First-principles data

[optB86b-vdW] rhombohedral GeSb2Se2Te2 [R3m], two-dimensional structure, 1L: cleavage energy = 0.4 J m-2
[CHGNet 0.3.0+D3(BJ) (machine-learned potential)] trigonal SiSSe [P3m1], two-dimensional structure, 1L: cleavage energy = 0.4 J m-2
[PBE+D3(BJ)] hexagonal VBiC2 [P6_3mc], two-dimensional structure, 1L: cleavage energy = 0.6 J m-2
[r2SCAN+D3(BJ)] AgP2BiSe6 [R-3], sheet, 1 layer: cleavage energy = 0.3 J m-2
[DFT (LDA)] InGaSeTe [P3m1], sheet, 1 layer: cleavage energy = 0.3 J m-2
[PBE+D3(BJ)] tetragonal AuBr [P4_2/ncm], two-dimensional structure, number of layers: 4: cleavage energy = 0.3 J m-2
[r2SCAN+D3(BJ)] HfZr2Se6 [R-3], sheet, 1 layer: cleavage energy = 0.3 J m-2
[r2SCAN+D3(BJ)] monoclinic InBr3 [C2/m], two-dimensional structure, number of layers: 2: cleavage energy = 0.2 J m-2